First-principles data

We ran r²SCAN on PtBe5 (F-43m) and found that its Pt-projected ⟨ω_ph⟩ is 134 cm⁻¹ and its Be-projected ⟨ω_ph⟩ is 520 cm⁻¹.
We ran r²SCAN on MnFe5B3 (Cmcm) and found that its volume is 9.4 Å³ per atom.
When NiPd2Sb2 (Ibam) is calculated with r²SCAN, the density of states at the Fermi energy including spin-orbit interaction is 0.41 per eV per atom.
We ran r²SCAN on Cu3AsSe4 (P-43m) and found that its compression modulus is 69 GPa.
We ran r2SCAN+rVV10 on MoN2H2 (P63/mmc) and found that its volumetric mass density is 5.26 g/cm³, its decomposition energy ΔE_d (compound minus competing phases) is -75 meV per atom and its cohesive energy E_c is 4.62 eV atom⁻¹.
When chalcopyrite CuBS2 is calculated with r2SCAN+rVV10, the highest AO figure of merit for longitudinal acoustic waves is 4.83 10⁻¹⁵ s³/kg, the maximum Brillouin figure of merit n⁷p²/(ρv) is 633.8 10⁻⁹ m² s/kg, the pressure dependence of the mean index of refraction d⟨n⟩/dP is 3.09 10⁻³ per GPa and the max. stress optical coefficient (SOC) is 18.8 per TPa.
We ran r²SCAN on Ti6Al3C2N (P6322) (+1.5% biaxial strain in the (0001) plane, other dimensions held) and found that its mean NN distance is 2.299 Å, its minimum distance from Al to its nearest neighbors is 2.876 Å and its longest Al bond length in the first coordination shell is 3.087 Å.
We ran r2SCAN+rVV10 on Ga18Ge29Te53 glass (remark: a learned potential made the glass) and found that its gravimetric density is 5.406 g/cm³, its Young's modulus (Y) is 30.352 GPa, its mean coordination number (MCN) is 3.123, its mean nearest-neighbour bond distance is 2.672 Å and its formation energy is -0.092 eV atom⁻¹.